- a-Hf0.74Si0.26O1.687N0.209: r²SCAN+rVV10 (remark: a learned potential made the glass; this method failed its lab check; its conductivities tend to be low) harmonic Allen-Feldman heat conductivity at 300 K 0.682 W/m-K, thermal diffusivity coefficient at 300 K 0.297 mm²/s
- amorphous Sb31Ge22Se47: r²SCAN+rVV10 (remark: a learned potential made the glass; this method failed its lab check; its conductivities tend to be low) harmonic Allen-Feldman heat conductivity at 300 K 0.161 W/m-K, thermal diffusivity coefficient at 300 K 0.118 mm²/s
- amorphous 63ZnO·24In2O3·13Ga2O3: r²SCAN+rVV10 (remark: a learned potential made the glass; this method failed its lab check; its conductivities tend to be low) harmonic Allen-Feldman heat conductivity at 300 K 0.769 W/m-K, thermal diffusivity coefficient at 300 K 0.294 mm²/s
- amorphous 77Al2O3·23SiO2: r²SCAN+rVV10 (remark: a learned potential made the glass; this method failed its lab check; its conductivities tend to be low) harmonic Allen-Feldman heat conductivity at 300 K 1.41 W/m-K, thermal diffusivity coefficient at 300 K 0.592 mm²/s
- amorphous 38.8La2O3-33.6Al2O3-27.6HfO2 (mol%): r²SCAN+rVV10 (remark: a learned potential made the glass; this method failed its lab check; its conductivities tend to be low) harmonic Allen-Feldman heat conductivity at 300 K 0.770 W/m-K, thermal diffusivity coefficient at 300 K 0.346 mm²/s
- amorphous Ge22S65Se13: r²SCAN+rVV10 (remark: a learned potential made the glass; this method failed its lab check; its conductivities tend to be low) harmonic Allen-Feldman heat conductivity at 300 K 0.156 W/m-K, thermal diffusivity coefficient at 300 K 0.121 mm²/s
- a-Ge35Sb21Te13S31: r²SCAN+rVV10 (remark: a learned potential made the glass; this method failed its lab check; its conductivities tend to be low) harmonic Allen-Feldman heat conductivity at 300 K 0.177 W/m-K, thermal diffusivity coefficient at 300 K 0.126 mm²/s
- a-Si68N8O10H14 (2.371 g/cc): r²SCAN+rVV10 (remark: a learned potential made the glass; this method failed its lab check; its conductivities tend to be low) harmonic Allen-Feldman heat conductivity at 300 K 0.642 W/m-K, thermal diffusivity coefficient at 300 K 0.352 mm²/s
- a-Si67C6N7H20 (2.205 g/cc): r²SCAN+rVV10 (remark: a learned potential made the glass; the alloy has partly unmixed; this method failed its lab check; its conductivities tend to be low) harmonic Allen-Feldman heat conductivity at 300 K 0.616 W/m-K, thermal diffusivity coefficient at 300 K 0.351 mm²/s
- amorphous 61.3Nb2O5·38.7HfO2: r²SCAN+rVV10 (remark: a learned potential made the glass; this method failed its lab check; its conductivities tend to be low) harmonic Allen-Feldman heat conductivity at 300 K 0.722 W/m-K, thermal diffusivity coefficient at 300 K 0.335 mm²/s
- a-Ga20Ge18S62: r²SCAN+rVV10 (remark: a learned potential made the glass; this method failed its lab check; its conductivities tend to be low) harmonic Allen-Feldman heat conductivity at 300 K 0.269 W/m-K, thermal diffusivity coefficient at 300 K 0.181 mm²/s
- amorphous Hf61Si39 oxide: r²SCAN+rVV10 (remark: a learned potential made the glass; this method failed its lab check; its conductivities tend to be low) harmonic Allen-Feldman heat conductivity at 300 K 0.673 W/m-K, thermal diffusivity coefficient at 300 K 0.296 mm²/s
- amorphous 20.5In2O3-34.9SnO2-34.9ZnO-9.6ZrO2 (mol%): r²SCAN+rVV10 (remark: a learned potential made the glass; this method failed its lab check; its conductivities tend to be low) harmonic Allen-Feldman heat conductivity at 300 K 0.837 W/m-K, thermal diffusivity coefficient at 300 K 0.323 mm²/s
- amorphous 75.8SiO2-24.2Y2O3 (mol%): r²SCAN+rVV10 (remark: a learned potential made the glass; this method failed its lab check; its conductivities tend to be low) harmonic Allen-Feldman heat conductivity at 300 K 0.729 W/m-K, thermal diffusivity coefficient at 300 K 0.359 mm²/s
- a-Si45As6Se49: r²SCAN+rVV10 (remark: a learned potential made the glass; this method failed its lab check; its conductivities tend to be low) harmonic Allen-Feldman heat conductivity at 300 K 0.204 W/m-K, thermal diffusivity coefficient at 300 K 0.157 mm²/s
- amorphous Ge40As17Se43: r²SCAN+rVV10 (remark: a learned potential made the glass; this method failed its lab check; its conductivities tend to be low) harmonic Allen-Feldman heat conductivity at 300 K 0.189 W/m-K, thermal diffusivity coefficient at 300 K 0.129 mm²/s
- amorphous 43.6SnO2-21.2In2O3-20.6ZrO2-14.5ZnO (mol%): r²SCAN+rVV10 (remark: a learned potential made the glass; this method failed its lab check; its conductivities tend to be low) harmonic Allen-Feldman heat conductivity at 300 K 0.834 W/m-K, thermal diffusivity coefficient at 300 K 0.333 mm²/s
- amorphous 92Al2O3·8Sc2O3: r²SCAN+rVV10 (remark: a learned potential made the glass; this method failed its lab check; its conductivities tend to be low) harmonic Allen-Feldman heat conductivity at 300 K 1.51 W/m-K, thermal diffusivity coefficient at 300 K 0.610 mm²/s
- amorphous Si65Ge35 oxide: r²SCAN+rVV10 (remark: a learned potential made the glass; this method failed its lab check; its conductivities tend to be low) harmonic Allen-Feldman heat conductivity at 300 K 0.735 W/m-K, thermal diffusivity coefficient at 300 K 0.430 mm²/s
- amorphous C43Si31H26 at 1.889 g/cm³: r²SCAN+rVV10 (remark: a learned potential made the glass; this method failed its lab check; its conductivities tend to be low) harmonic Allen-Feldman heat conductivity at 300 K 0.718 W/m-K, thermal diffusivity coefficient at 300 K 0.444 mm²/s
- a-Si67C33 (2.599 g/cc): r²SCAN+rVV10 (remark: a learned potential made the glass; this method failed its lab check; its conductivities tend to be low) harmonic Allen-Feldman heat conductivity at 300 K 0.903 W/m-K, thermal diffusivity coefficient at 300 K 0.466 mm²/s
- a-Ge13Te36Se51: r²SCAN+rVV10 (remark: a learned potential made the glass; this method failed its lab check; its conductivities tend to be low) harmonic Allen-Feldman heat conductivity at 300 K 0.124 W/m-K, thermal diffusivity coefficient at 300 K 0.103 mm²/s
- amorphous Si43Y26Zr24B7 oxide: r²SCAN+rVV10 (remark: a learned potential made the glass; this method failed its lab check; its conductivities tend to be low) harmonic Allen-Feldman heat conductivity at 300 K 0.764 W/m-K, thermal diffusivity coefficient at 300 K 0.356 mm²/s
- amorphous 51.9SnO2-23.5Ga2O3-24.7ZnO (mol%): r²SCAN+rVV10 (remark: a learned potential made the glass; this method failed its lab check; its conductivities tend to be low) harmonic Allen-Feldman heat conductivity at 300 K 0.835 W/m-K, thermal diffusivity coefficient at 300 K 0.326 mm²/s